crystal & symmetry & functional & result \\
\hline
monoclinic BaGe$_2$SeS$_4$ & C2 & r2SCANh & unit-cell volume (Z = 2) 419.4 Å³ \\
trigonal LiRhS$_2$ & P$\bar{3}$m1 & PET-OMAD-S (machine-learned potential) & unit-cell volume (4 atoms) 61.29 Å³ \\
TaNb5W2 & I4/mmm & r2SCAN & unit-cell volume 278.5 Å³; number of formula units Z 2 \\
triclinic AgCdSbS$_4$ & P1 & r2SCAN & unit-cell volume 548.6 Å³; number of formula units Z 3 \\
orthorhombic CaCu$_2$Ga$_5$ & Immm & r2SCAN & unit-cell volume (Z = 2) 272.3 Å³ \\
triclinic Cu$_2$Ag$_2$Al$_3$ & P1 & PBEsol & unit-cell volume (7 atoms) 101.4 Å³ \\
orthorhombic LaBiS$_3$ & Pnma & PBE & unit-cell volume (20 atoms) 509.8 Å³ \\
MgCdY6Si4 & P4/mmm & MACE-MPA-0 (machine-learned potential) & unit-cell volume 280.3 Å³; number of formula units Z 1 \\
HgZn4S2Te3 & R3m & r2SCAN & unit-cell volume (hexagonal axes) 782.2 Å³; number of formula units Z 3 \\
CuAl2-type Ta2Ni & I4/mcm & PBEsol & unit-cell volume (12 atoms) 182.6 Å³ \\
body-centered cubic metallic lithium & - & PBEsol & unit-cell volume 40.17 Å³; number of atoms in the cell 2 \\
LaAgMo2O8 & I-4 & SevenNet-l3i5 (machine-learned potential) & unit-cell volume 348.4 Å³; number of formula units Z 2 \\
orthorhombic Co$_5$Al$_2$Ga$_4$ & Imm2 & r2SCAN & unit-cell volume (22 atoms) 267.9 Å³ \\
monoclinic Ti$_7$GeO$_{16}$ & Cm & r2SCAN & unit-cell volume 542.4 Å³; number of atoms in the cell 48 \\
rhombohedral lanthanum oxide fluoride & - & r2SCAN & unit-cell volume (hexagonal axes, 18 atoms) 287.1 Å³ \\
trigonal Mg$_3$ZnS$_4$ & P3m1 & LDA & unit-cell volume 168.8 Å³; number of formula units Z 1; volume per atom 21.10 Å³ \\
trigonal GaSiAsSe & P$\bar{3}$m1 & vdW-DF3-opt2 & unit-cell volume 190.1 Å³; number of atoms in the cell 8; volume per atom 23.76 Å³ \\
triclinic C$_{26}$H$_{17}$F$_2$NO$_4$ & P$\bar{1}$ & SevenNet-l3i5+D3(BJ) (machine-learned potential) & unit-cell volume 962.0 Å³; number of atoms in the cell 100; volume per atom 9.620 Å³ \\
monoclinic NaP$_2$Po & P2$_1$/m & r2SCAN+rVV10 & unit-cell volume 417.1 Å³; number of formula units Z 4 \\
hexagonal tungsten mononitride & P6$_3$mc & r2SCAN+SOC & unit-cell volume 162.2 Å³; number of formula units Z 8; volume per atom 10.14 Å³ \\
Ag2CdGeTe2Se2 & C2 & r2SCAN & unit-cell volume 466.2 Å³; number of formula units Z 2; volume per atom 29.14 Å³ \\
aluminium arsenide & - & LDA & unit-cell volume (Z = 4) 179.1 Å³ \\
cubic Ti$_3$Sn & Pm$\bar{3}$m & HSE06 & unit-cell volume 71.28 Å³; number of formula units Z 1; volume per atom 17.82 Å³ \\
tetragonal PbGeTi$_2$O$_6$ & P4/mmm & SevenNet-l3i5 (machine-learned potential) & unit-cell volume 121.3 Å³; number of formula units Z 1 \\